Q: What does r2SCAN meta-GGA give for Sr2MnGaS5 (No. 1)?
A: The E above hull is 53 meV/atom, the atomization energy per atom is 4.27 eV per atom and the D_calc is 3.77 g/cm³.

Q: What does r2SCAN+rVV10 give for LiTlCdSe3 (Cm)?
A: The shallow-donor binding energy in the hydrogenic effective-mass approximation is 14.8 meV, the effective Bohr radius of a hydrogenic donor is 41.5 Å and the static permittivity εs in the screened Coulomb potential of a point charge is 11.7.

Q: What does r2SCAN+rVV10 give for Y5Ge2Sb2 (No. 64)?
A: The Sb 5s orbital occupancy per atom is 1.5, the antimony 5s band centre (filled states only, Fermi level at zero) is -9.79 eV, the Sb 5p orbital occupancy per atom is 3.9 and the antimony 5p band centre (filled states only, Fermi level at zero) is -2.95 eV.

Q: What does r2SCAN meta-GGA give for the (110) surface plane of Mg6Pd (No. 63) (Mg-terminated, with 2 Mg beneath)?
A: The out-of-plane displacement of outer magnesium atoms (positive away from the slab centre) is -0.44 Å.